Q: What does r2SCAN meta-GGA give for orthorhombic Sn₄Pd₃Sr₂ (Fmmm, #69)?
A: The real part of the dielectric constant at a wavelength of 633 nm is -5.5 and the imaginary part of the dielectric constant at a wavelength of 633 nm is 22.

Task: estimate the r2SCAN meta-GGA result for monoclinic Y₆P₂TeSe₃ (C2/m, #12).
Answer: real part of the dielectric constant at a wavelength of 633 nm -0.91 and imaginary part of the dielectric constant at a wavelength of 633 nm 3.1

Q: What does r2SCAN meta-GGA give for orthorhombic Ru₂Tm₃Ge₃ (Cmcm, #63)?
A: The real part of the dielectric constant at a wavelength of 633 nm is 3.3 and the imaginary part of the dielectric constant at a wavelength of 633 nm is 15.

Task: estimate the r2SCAN meta-GGA result for orthorhombic InPd₂Mg₆ (Immm, #71).
Answer: real part of the dielectric constant at a wavelength of 633 nm -21 and imaginary part of the dielectric constant at a wavelength of 633 nm 15

Task: estimate the r2SCAN meta-GGA result for hexagonal IrTc (P6̄m2, #187).
Answer: real part of the dielectric constant at a wavelength of 633 nm 13 and imaginary part of the dielectric constant at a wavelength of 633 nm 58

Q: What does r2SCAN meta-GGA give for cubic GaCuRh₂ (Fm3̄m, #225)?
A: The real part of the dielectric constant at a wavelength of 633 nm is -1.8 and the imaginary part of the dielectric constant at a wavelength of 633 nm is 18.

Q: What does r2SCAN+rVV10 give for rhombohedral In₃MgY₃Te₈ (R3̄m, #166)?
A: The real part of the dielectric constant at a wavelength of 633 nm is 11 and the imaginary part of the dielectric constant at a wavelength of 633 nm is 4.5.

Task: estimate the r2SCAN meta-GGA result for monoclinic Zn₄Cu₂Sc₃ (C2/m, #12).
Answer: real part of the dielectric constant at a wavelength of 633 nm -7.7 and imaginary part of the dielectric constant at a wavelength of 633 nm 11